First-principles data

Sr2Sn3O8 (space group C2/m), at 600 K | r2SCAN meta-GGA | lattice thermal conductivity (a) 3.6 W/(m K) | lattice thermal conductivity (b) 4.8 W/(m K) | lattice thermal conductivity (c) 5.5 W/(m K)
Cu2WO4 (space group P-1), at 300 K | r2SCAN meta-GGA | lattice thermal conductivity 1.2 W/(m K) | isotopically pure lattice thermal conductivity 1.2 W/(m K) | lattice thermal conductivity in 100 nm grains 1.1 W/(m K) | lattice thermal diffusivity 0.47 mm²/s | isochoric heat capacity 2.57 MJ/(m³ K)
Sr₃ZnCoO₆ (space group C2/c, no. 15), temp. 300 K | r2SCAN+U | lattice thermal conductivity (a) 4.2 W/(m K) | lattice thermal conductivity (b) 3.4 W/(m K) | lattice thermal conductivity (c) 3.8 W/(m K)
Ba₂CaBi₂ (space group Cmc2₁, no. 36), temp. 600 K | r2SCAN+rVV10 | lattice thermal conductivity 0.54 W/(m K) | isotopically pure lattice thermal conductivity 0.54 W/(m K) | lattice thermal conductivity in 100 nm grains 0.45 W/(m K) | lattice thermal diffusivity 0.57 mm²/s | isochoric heat capacity 0.95 MJ/(m³ K) | heat capacity weighted anharmonic linewidth percent of frequency 3.7
EuI2 (space group Pnma), at 300 K | r2SCAN+rVV10 | lattice thermal conductivity 0.96 W/(m K) | isotopically pure lattice thermal conductivity 0.96 W/(m K) | lattice thermal conductivity in 100 nm grains 0.70 W/(m K) | lattice thermal diffusivity 0.95 mm²/s | isochoric heat capacity 1.01 MJ/(m³ K) | heat capacity weighted anharmonic linewidth percent of frequency 2.8
ordered W₀.₅Mo₀.₅ (space group Fd-3m, no. 227), temp. 600 K | r2SCAN meta-GGA (remark: metallic, and in good metals electrons carry most of the heat; by r2SCAN, their part is 120 W/(m K) at 300 K; the lattice part leaves out scattering by electrons, so may be too high) | lattice thermal conductivity 20 W/(m K) | isotopically pure lattice thermal conductivity 23 W/(m K) | lattice thermal conductivity in 100 nm grains 13 W/(m K) | lattice thermal diffusivity 7.9 mm²/s | isochoric heat capacity 2.58 MJ/(m³ K) | heat capacity weighted anharmonic linewidth percent of frequency 0.26
Rb₂CoS₂ (space group Ibam, no. 72), temp. 300 K | r2SCAN+rVV10 | lattice thermal conductivity 1.5 W/(m K) | isotopically pure lattice thermal conductivity 1.5 W/(m K) | lattice thermal conductivity in 100 nm grains 1.2 W/(m K) | lattice thermal diffusivity 1.0 mm²/s | isochoric heat capacity 1.42 MJ/(m³ K) | heat capacity weighted anharmonic linewidth percent of frequency 3.0
CaTi₄O₉ (space group P4/n, no. 85), temp. 600 K | r2SCAN meta-GGA | lattice thermal conductivity (a) 3.6 W/(m K) | lattice thermal conductivity (b) 3.6 W/(m K) | lattice thermal conductivity (c) 2.4 W/(m K)
antifluorite dirubidium sulfide (space group Fm-3m, no. 225), temp. 300 K | r2SCAN+rVV10 | lattice thermal conductivity 3.3 W/(m K) | isotopically pure lattice thermal conductivity 3.3 W/(m K) | lattice thermal conductivity in 100 nm grains 2.3 W/(m K) | lattice thermal diffusivity 3.1 mm²/s | isochoric heat capacity 1.06 MJ/(m³ K) | heat capacity weighted anharmonic linewidth percent of frequency 3.2
BaLu2O4 (space group Cmcm), at 300 K | r2SCAN meta-GGA | lattice thermal conductivity (a) 10 W/(m K) | lattice thermal conductivity (b) 6.3 W/(m K) | lattice thermal conductivity (c) 6.1 W/(m K)
InPO₄ (indium orthophosphate) (space group Pnma, no. 62), temp. 600 K | r2SCAN meta-GGA | lattice thermal conductivity (a) 2.4 W/(m K) | lattice thermal conductivity (b) 2.2 W/(m K) | lattice thermal conductivity (c) 1.9 W/(m K)
Ca₃CuIrO₆ (space group C2/c, no. 15), temp. 600 K | r2SCAN meta-GGA | lattice thermal conductivity (a) 2.1 W/(m K) | lattice thermal conductivity (b) 1.3 W/(m K) | lattice thermal conductivity (c) 2.0 W/(m K)
BaAg₂ZrS₄ (space group I222, no. 23), temp. 300 K | r2SCAN+rVV10 | lattice thermal conductivity 0.66 W/(m K) | isotopically pure lattice thermal conductivity 0.67 W/(m K) | lattice thermal conductivity in 100 nm grains 0.58 W/(m K) | lattice thermal diffusivity 0.42 mm²/s | isochoric heat capacity 1.56 MJ/(m³ K) | heat capacity weighted anharmonic linewidth percent of frequency 6.7
Al3AsTe3 (space group Cm), at 600 K | r2SCAN+rVV10 | lattice thermal conductivity 3.5 W/(m K) | isotopically pure lattice thermal conductivity 3.6 W/(m K) | lattice thermal conductivity in 100 nm grains 2.7 W/(m K) | lattice thermal diffusivity 2.5 mm²/s | isochoric heat capacity 1.41 MJ/(m³ K) | heat capacity weighted anharmonic linewidth percent of frequency 1.4
Ca3Cu2O4Br2 (space group I4/mmm), at 600 K | r2SCAN+rVV10 | lattice thermal conductivity (a) 2.9 W/(m K) | lattice thermal conductivity (b) 2.9 W/(m K)
MgMn2V2O8 (space group Amm2), at 300 K | r2SCAN+U | lattice thermal conductivity 3.2 W/(m K) | isotopically pure lattice thermal conductivity 3.2 W/(m K) | lattice thermal conductivity in 100 nm grains 2.5 W/(m K) | lattice thermal diffusivity 1.3 mm²/s | isochoric heat capacity 2.50 MJ/(m³ K) | heat capacity weighted anharmonic linewidth percent of frequency 3.4
Al₂S₃ (dialuminum trisulfide) (space group Cc, no. 9), temp. 300 K | r2SCAN meta-GGA | lattice thermal conductivity 12 W/(m K) | isotopically pure lattice thermal conductivity 12 W/(m K) | lattice thermal conductivity in 100 nm grains 6.6 W/(m K) | lattice thermal diffusivity 7.7 mm²/s | isochoric heat capacity 1.59 MJ/(m³ K) | heat capacity weighted anharmonic linewidth percent of frequency 0.70
CsCuS₄ (space group P2₁2₁2₁, no. 19), temp. 300 K | r2SCAN+rVV10 | lattice thermal conductivity (a) 1.3 W/(m K) | lattice thermal conductivity (b) 0.54 W/(m K) | lattice thermal conductivity (c) 0.48 W/(m K)
YAP (yttrium monoaluminate), temp. 600 K | r2SCAN meta-GGA | lattice thermal conductivity (a) 5.0 W/(m K) | lattice thermal conductivity (b) 6.0 W/(m K) | lattice thermal conductivity (c) 5.8 W/(m K)
BaB₅O₇F₃ (space group Cmc2₁, no. 36), temp. 300 K | r2SCAN meta-GGA | lattice thermal conductivity (a) 1.3 W/(m K) | lattice thermal conductivity (b) 0.54 W/(m K) | lattice thermal conductivity (c) 1.6 W/(m K)
Y₄Te₂SeS₄ (space group C2/m, no. 12), temp. 600 K | r2SCAN+rVV10 | lattice thermal conductivity 1.5 W/(m K) | isotopically pure lattice thermal conductivity 1.5 W/(m K) | lattice thermal conductivity in 100 nm grains 1.2 W/(m K) | lattice thermal diffusivity 0.94 mm²/s | isochoric heat capacity 1.54 MJ/(m³ K) | heat capacity weighted anharmonic linewidth percent of frequency 4.2
Sr₂LaRuO₆ (space group P2₁/c, no. 14), temp. 300 K | r2SCAN meta-GGA | lattice thermal conductivity (a) 2.1 W/(m K) | lattice thermal conductivity (b) 2.0 W/(m K) | lattice thermal conductivity (c) 2.0 W/(m K)
GeO (germanous oxide) (space group Pmn2₁, no. 31), temp. 600 K | r2SCAN+rVV10 | lattice thermal conductivity 5.7 W/(m K) | isotopically pure lattice thermal conductivity 5.8 W/(m K) | lattice thermal conductivity in 100 nm grains 4.2 W/(m K) | lattice thermal diffusivity 2.2 mm²/s | isochoric heat capacity 2.56 MJ/(m³ K) | heat capacity weighted anharmonic linewidth percent of frequency 4.8
MgHf₂O₅ (space group Cmcm, no. 63), temp. 600 K | r2SCAN meta-GGA | lattice thermal conductivity 5.2 W/(m K) | isotopically pure lattice thermal conductivity 5.2 W/(m K) | lattice thermal conductivity in 100 nm grains 3.4 W/(m K) | lattice thermal diffusivity 1.8 mm²/s | isochoric heat capacity 2.89 MJ/(m³ K) | heat capacity weighted anharmonic linewidth percent of frequency 5.4
Ba₂IrO₅ (space group Pnma, no. 62), temp. 300 K | r2SCAN meta-GGA | lattice thermal conductivity 1.6 W/(m K) | isotopically pure lattice thermal conductivity 1.6 W/(m K) | lattice thermal conductivity in 100 nm grains 1.3 W/(m K) | lattice thermal diffusivity 0.71 mm²/s | isochoric heat capacity 2.25 MJ/(m³ K) | heat capacity weighted anharmonic linewidth percent of frequency 2.9
Cu2Al6O5(BO3)4 (space group Cm), at 300 K | r2SCAN meta-GGA | lattice thermal conductivity 2.9 W/(m K) | isotopically pure lattice thermal conductivity 2.9 W/(m K) | lattice thermal conductivity in 100 nm grains 2.1 W/(m K) | lattice thermal diffusivity 1.3 mm²/s | isochoric heat capacity 2.29 MJ/(m³ K) | heat capacity weighted anharmonic linewidth percent of frequency 3.7
BiZrTaO6 (space group P-31c), at 300 K | r2SCAN meta-GGA | lattice thermal conductivity 1.5 W/(m K) | isotopically pure lattice thermal conductivity 1.5 W/(m K) | lattice thermal conductivity in 100 nm grains 1.5 W/(m K) | lattice thermal diffusivity 0.64 mm²/s | isochoric heat capacity 2.37 MJ/(m³ K) | heat capacity weighted anharmonic linewidth percent of frequency 6.3
cubic zinc thioindate (space group Fd-3m, no. 227), temp. 300 K | r2SCAN meta-GGA | lattice thermal conductivity 6.4 W/(m K) | isotopically pure lattice thermal conductivity 6.4 W/(m K) | lattice thermal conductivity in 100 nm grains 3.0 W/(m K) | lattice thermal diffusivity 3.6 mm²/s | isochoric heat capacity 1.77 MJ/(m³ K) | heat capacity weighted anharmonic linewidth percent of frequency 2.6
LiAlAs₂O₇ (space group C2, no. 5), temp. 300 K | r2SCAN meta-GGA | lattice thermal conductivity 5.1 W/(m K) | isotopically pure lattice thermal conductivity 5.1 W/(m K) | lattice thermal conductivity in 100 nm grains 3.9 W/(m K) | lattice thermal diffusivity 1.9 mm²/s | isochoric heat capacity 2.65 MJ/(m³ K) | heat capacity weighted anharmonic linewidth percent of frequency 2.7
ZnMnGa₄Se₈ (space group P-4, no. 81), temp. 300 K | r2SCAN+rVV10 | lattice thermal conductivity 6.6 W/(m K) | isotopically pure lattice thermal conductivity 6.8 W/(m K) | lattice thermal conductivity in 100 nm grains 3.4 W/(m K) | lattice thermal diffusivity 4.1 mm²/s | isochoric heat capacity 1.62 MJ/(m³ K) | heat capacity weighted anharmonic linewidth percent of frequency 0.78
NaMnSi₂O₆ pyroxene, temp. 600 K | r2SCAN+U | lattice thermal conductivity 4.1 W/(m K) | isotopically pure lattice thermal conductivity 4.1 W/(m K) | lattice thermal conductivity in 100 nm grains 3.5 W/(m K) | lattice thermal diffusivity 1.2 mm²/s | isochoric heat capacity 3.42 MJ/(m³ K) | heat capacity weighted anharmonic linewidth percent of frequency 3.4
Ni₃Cr₂O₈ (space group C222₁, no. 20), temp. 600 K | r2SCAN+U | lattice thermal conductivity 4.9 W/(m K) | isotopically pure lattice thermal conductivity 4.9 W/(m K) | lattice thermal conductivity in 100 nm grains 3.6 W/(m K) | lattice thermal diffusivity 1.3 mm²/s | isochoric heat capacity 3.64 MJ/(m³ K) | heat capacity weighted anharmonic linewidth percent of frequency 3.8